{"formula": "RuPtO4", "sg": "Cmmm", "xc": "r²SCAN", "unit-cell volume (Z = 2) [Å³]": 127.8, "volume per atom [Å³]": 10.65}
{"formula": "K6CdTe4", "sg": "P6_3mc", "xc": "r2SCAN+rVV10", "volume of the conventional unit cell [Å³]": 865.3, "number of atoms in the cell": 22, "volume per atom [Å³]": 39.33}